Calculated properties

Formula & Space group & System & Functional & Remark & Result & experimental value \\
\hline
Ag3V4O12 & P1 & - & r2SCAN shifted to the HSE06 gap & - & 589 nm refractive index along an indicatrix axis inclined at 27° to b 2.37; refractive index for 589 nm light polarised at an angle of 10° to the a-axis 2.65; RI at 589 nm (close to the ab-plane normal) 2.86 & - \\
Bi2Ga2Se5 & P-3m1 & - & r2SCAN+rVV10 & - & enthalpy of formation -0.40 eV/atom & - \\
γ-MnSe & - & - & DFT-r2SCAN & - & modulus of elasticity in shear 14.4 GPa; modulus of elasticity 39.6 GPa; Poisson's ratio σ 0.37; mass density 4.44 g/cm³; incompressibility K 52.1 GPa; universal elastic anisotropy index 0.15 & MnSe (Fm-3m): density 5.59 g/cm³ \\
film of cubic VN(100) on antifluorite Ir₂P(100) & - & - & r2SCAN+rVV10 & - & work of separation (WoS) 3.71 J/m²; shortest nearest-neighbor distance across the interface 2.36 angstrom; Φ(film) − Φ(substrate) -1.36 eV & - \\
Tl₂BeF₄ & Pnma & p-type conduction & r2SCAN + SOC & The holes are so heavy that they may hop rather than move in bands, which the calculation assumes & S at carrier concentration 1e+18 cm⁻³ and T = 600 K 837 μV K⁻¹; S at carrier concentration 1e+19 cm⁻³ and T = 600 K 638 μV K⁻¹; S at carrier concentration 1e+20 cm⁻³ and T = 600 K 440 μV K⁻¹; S at carrier concentration 1e+21 cm⁻³ and T = 600 K 240 μV K⁻¹ & - \\
B2 ErAu & - & - & OFR2 & - & enthalpy of formation -0.91 eV/atom & - \\
Cs₃Rb₅(SH)₄I₄ & R3m & - & G0W0 with the Bethe-Salpeter equation (from r2SCAN) & - & calculated optical band gap (G0W0-BSE) 4.89 eV; energy of the lowest-lying direct excitonic state at the G₀W₀+BSE level 4.89 eV; calculated electron–hole binding energy counted in the optical gap E_opt 1.17 eV & - \\
defect chalcopyrite ZnAl₂Te₄(100) covered by hexagonal InN(112̄0) & - & - & r2SCAN+rVV10 with HSE06 band edges & - & valence band offset ΔE_v (positive if lower in the substrate) 0.800 eV; conduction band offset ΔE_c (positive if lower in the substrate) -0.712 eV & - \\
V₂CrZn & P4/mmm & - & DFT-r2SCAN & - & unscreened Drude plasma energy 2.26 eV; minimum principal-axis bare plasma energy ħω_p,min 1.80 eV; lowest plasmon energy 16.51 eV; solar absorptivity of the opaque material 39 %; visible light transmittance of a 10 nm film 13 %; energy width ΔE of the hyperbolic window 0.00 eV & - \\
NiAl4 & R-3m & - & DFT-PBEsol & - & wavenumber of the lowest-lying optical phonon at the Brillouin zone centre (negative if imaginary) 93.20 cm^-1 & - \\
YZnAsO & P4/nmm & Cr-for-Zn substitution (Cr_Zn), at the chemical potential limit most favorable to the defect & r2SCAN with HSE06 band edges & further charges may be stable & defect formation energy ΔH_D,q (q = +1, E_F = E_V) 0.32 eV; defect formation energy ΔH_D,q (q = 0, E_F = E_V) 0.67 eV; defect formation energy ΔH_D,q (q = -1, E_F = E_V) 1.21 eV; defect formation energy ΔH_D,q (q = -2, E_F = E_V) 3.20 eV; defect formation energy ΔH_D,q (q = -3, E_F = E_V) 5.28 eV & - \\
BaPbTa₂Se₆ & P4/mmm & - & WC & doubtful & electronic DOS in a window of about ±0.2 eV centered on the Fermi energy 0.390 states/eV per atom & - \\
2H-GaS & - & - & DFT-PBE & - & enthalpy of formation -0.66 eV/atom & formation enthalpy -194.1 kJ/mol (298 K) \\
Sc₂RuCo & Fm3̄m & - & DFT (LDA) & - & volume per atom 14.7 Å^3/atom & - \\
KLi₂ReBr₈ & P1̄ & - & r2SCAN+rVV10 & - & net magnetization 0.00 μB/atom & - \\
Sr₆N₂BiAs & Fm3̄m & - & DFT-r2SCAN & - & enthalpy of formation -1.08 eV/atom & - \\
Bi3O2F5 & Pnma & - & DFT-r2SCAN & - & average Bader charge of Bi 2.15 e; average Bader charge of O -1.25 e; average Bader charge of F -0.79 e & - \\
corundum (Al₂O₃) & - & Ge-Ge pair (Ge_Al–Ge_Al) & DFT-HSE06 & some electrons of Ge_Al–Ge_Al(-4) may be the host's own & metastable ε(3-/4-) − E_v 7.84 eV; metastable E_c − ε(3-/4-) 0.27 eV & - \\
Na₂PtO₃ & Fddd & temperature: 300 K & DFT-r2SCAN & - & median phonon MFP for thermal transport 69 nm; median speed of heat-carrying phonons 2.8 km s⁻¹; median relaxation time of heat-carrying phonons 23 ps & - \\
trigonal Pr₂O₂S(0001) covered by cubic GaP(111)B & - & - & r2SCAN+rVV10 with HSE06 band edges & 4f levels left out & valence band offset ΔE_v (positive if lower in the substrate) 0.87 eV; conduction band offset ΔE_c (positive if lower in the substrate) -0.80 eV & - \\
VPt₅ & Cmmm & - & DFT-HSE06 & - & wavenumber of the lowest-lying optical phonon at the Brillouin zone centre (negative if imaginary) 95.62 cm^-1 & - \\
double perovskite Sr₂ZnTeO₆ & I4/m & - & r2SCAN+U & - & net magnetization 0.00 μB/atom & - \\
MnFeCo₃Ni₃ & P4mm & - & DFT-PBEsol & - & volume per atom 10.6 Å^3/atom & - \\
CaCuIn₂ & Cmcm & - & DFT-r2SCAN & - & root-mean-square displacement of Ca along one axis at 298 K 0.107 angstrom; root-mean-square displacement of Cu along one axis at 298 K 0.104 angstrom; root-mean-square displacement of In along one axis at 298 K 0.099 angstrom & - \\